Computed values

At the r2SCAN level, ZrTi₂Ni₂Pd₂As₄ (space group Pm) shows a worst-axis resistivity scaling figure of merit ρ0 × λ of 171 ×10⁻¹⁶ Ω m².
At the r2SCAN+rVV10 level, SrPtSb₂ (space group Cmcm) shows a worst-axis resistivity scaling figure of merit ρ0 × λ of 50.2 ×10⁻¹⁶ Ω m².
According to r2SCAN, MgAg₁₄Ga (space group Amm2) has a worst-axis resistivity scaling figure of merit ρ0 × λ of 13.0 ×10⁻¹⁶ Ω m².
According to r2SCAN, SrNi₃Ge₂ (space group C2/m) has a worst-axis resistivity scaling figure of merit ρ0 × λ of 30.8 ×10⁻¹⁶ Ω m².
According to r2SCAN, Y8Ge5P (space group I-4) has a worst-axis resistivity scaling figure of merit ρ0 × λ of 41.1 ×10⁻¹⁶ Ω m².
According to r2SCAN, LaAg₃In₂ (space group Cmmm) has a worst-axis resistivity scaling figure of merit ρ0 × λ of 17.2 ×10⁻¹⁶ Ω m².
At the r2SCAN level, Sc6Mg2Fe (space group Amm2) shows a worst-axis resistivity scaling figure of merit ρ0 × λ of 65.5 ×10⁻¹⁶ Ω m² and a transport spin polarization of -23 %.
According to r2SCAN, CaCo₂Zn₉ (space group I4₁/amd) has a worst-axis resistivity scaling figure of merit ρ0 × λ of 29.3 ×10⁻¹⁶ Ω m².
At the r2SCAN level, USbS (space group P4/nmm) shows a worst-axis resistivity scaling figure of merit ρ0 × λ of 235 ×10⁻¹⁶ Ω m² and a transport spin polarization of -64 %.
At the r2SCAN level, Hf₂ZrCu₄Si₄ (space group Immm) shows a worst-axis resistivity scaling figure of merit ρ0 × λ of 23.3 ×10⁻¹⁶ Ω m².
According to r2SCAN, MgRh₂Ge₂ (space group P2₁/m) has a worst-axis resistivity scaling figure of merit ρ0 × λ of 28.2 ×10⁻¹⁶ Ω m².
At the r2SCAN level, Ag₂Au₃Ge (space group Cmmm) shows a worst-axis resistivity scaling figure of merit ρ0 × λ of 14.1 ×10⁻¹⁶ Ω m².
At the r2SCAN level, MgZrTi₂C (space group P4/mmm) shows a worst-axis resistivity scaling figure of merit ρ0 × λ of 47.8 ×10⁻¹⁶ Ω m².
According to r2SCAN, CaNiPdP₂ (space group I4̄m2) has a worst-axis resistivity scaling figure of merit ρ0 × λ of 15.0 ×10⁻¹⁶ Ω m².
According to r2SCAN, Y5Ru4Zn (space group P4/mmm) has a worst-axis resistivity scaling figure of merit ρ0 × λ of 11.3 ×10⁻¹⁶ Ω m².
At the r2SCAN level, Pd₈Ga₂Si (space group C2/m) shows a worst-axis resistivity scaling figure of merit ρ0 × λ of 21.7 ×10⁻¹⁶ Ω m².